compound	space group	functional	conventional cell volume [Å³]	number of formula units Z
Ti2Pd2InGa	P-6m2	GGA-PBEsol	95.12	1